Simulation summary

Ga3La5Ca [P63/mcm, no. 193] by r2SCAN → Bader partial charge averaged over Ca sites 1.21 e, Bader partial charge averaged over La sites 0.87 e, Bader partial charge averaged over Ga sites -1.86 e
Cs2Rb2OCl2 [I4/mmm] by r2SCAN+rVV10 → Bader partial charge averaged over Cs sites 0.81 e, Bader partial charge averaged over Rb sites 0.80 e, Bader partial charge averaged over O sites -1.48 e, Bader partial charge averaged over Cl sites -0.87 e